Crystal & Space group & Functional & Result \\
\hline
CuB2O4 & I-42d & DFT (LDA) & unit cell volume 718.2 Å³; number of atoms in the cell 84 \\
InCdSbTe & No. 25 & HSEsol & unit cell volume 136.6 Å³; number of atoms in the cell 4; volume per atom 34.15 Å³ \\
Zn$_2$KCsSb$_2$ & No. 164 & PBEsol+D3 & unit cell volume 193.0 Å³; number of formula units Z 1 \\
sphalerite-type cadmium selenide & - & AM05 & unit cell volume 229.9 Å³; number of atoms in the cell 8; volume per atom 28.73 Å³ \\